Compound	Space group	Theory	Result
La2(SeO3)3 (lanthanum selenite)	P-1	DFT-r2SCAN	average QTAIM charge of La 2.30 e; average QTAIM charge of Se 2.06 e; average QTAIM charge of O -1.20 e
Ga3MgBa4	Pmm2	DFT-r2SCAN	average QTAIM charge of Ba 1.02 e; average QTAIM charge of Mg 0.36 e; average QTAIM charge of Ga -1.49 e
ZnRbCsI4	P21/m	r2SCAN+rVV10	average QTAIM charge of Cs 0.84 e; average QTAIM charge of Rb 0.84 e; average QTAIM charge of Zn 0.79 e; average QTAIM charge of I -0.62 e
MnCo	Pm-3m	DFT-r2SCAN	average QTAIM charge of Mn 0.48 e; average QTAIM charge of Co -0.48 e
NpPdPbSe3	P21/m	r2SCAN+rVV10	average QTAIM charge of Pb 0.99 e; average QTAIM charge of Pd -0.09 e; average QTAIM charge of Np 1.80 e; average QTAIM charge of Se -0.90 e
InZn3Pd2	P6/mmm	DFT-r2SCAN	average QTAIM charge of Pd -0.60 e; average QTAIM charge of Zn 0.21 e; average QTAIM charge of In 0.56 e
Tl5Ho3	Cmcm	DFT-r2SCAN	average QTAIM charge of Ho 1.48 e; average QTAIM charge of Tl -0.89 e
Ga5Rh6Co	Immm	DFT-r2SCAN	average QTAIM charge of Co 0.46 e; average QTAIM charge of Rh -0.64 e; average QTAIM charge of Ga 0.67 e
In4Pt4Mg3	Immm	DFT-r2SCAN	average QTAIM charge of Mg 1.61 e; average QTAIM charge of Pt -1.67 e; average QTAIM charge of In 0.46 e
Ca3Y	P-6m2	DFT-r2SCAN	average QTAIM charge of Y -1.39 e
RuAlO4	P21/c	DFT-r2SCAN	average QTAIM charge of Al 2.60 e; average QTAIM charge of Ru 2.19 e; average QTAIM charge of O -1.20 e
AgCuMg2	P4/mmm	DFT-r2SCAN	average QTAIM charge of Mg 1.55 e; average QTAIM charge of Cu -1.66 e; average QTAIM charge of Ag -1.44 e
Zn5Ag4	I4/mmm	DFT-r2SCAN	average QTAIM charge of Ag -0.22 e; average QTAIM charge of Zn 0.18 e
Ta3VRu	C2/m	DFT-r2SCAN	average QTAIM charge of Ta 0.27 e; average QTAIM charge of V 0.51 e; average QTAIM charge of Ru -1.31 e
Ti6NbIn3	P21/m	DFT-r2SCAN	average QTAIM charge of Ti 0.75 e; average QTAIM charge of Nb -0.99 e; average QTAIM charge of In -1.17 e
V2SrBa2O8	R-3m	DFT-r2SCAN	average QTAIM charge of Ba 1.62 e; average QTAIM charge of Sr 1.70 e; average QTAIM charge of V 2.23 e; average QTAIM charge of O -1.18 e